Task: estimate the r2SCAN+rVV10 result for C4H8AsOPS2 [P-1].
Answer: electron occupation of the 2p subshell per carbon atom 3.1, band center ε_2p − E_VBM of occupied C states -5.26 eV, electron occupation of the 1s subshell per hydrogen atom 0.6, band center ε_1s − E_VBM of occupied H states -5.47 eV, electron occupation of the 4s subshell per arsenic atom 1.8 and band center ε_4s − E_VBM of occupied As states -9.46 eV